Compound & Theory & Valence spin splitting [meV] & Valence spin splitting coefficient α [eV Å] & Conduction spin splitting [meV] & Conduction spin splitting coefficient α [eV Å] \\
\hline
dry ice (carbon dioxide) & r2SCAN + SOC & 0.00 & 0.00 & 0.00 & 0.00 \\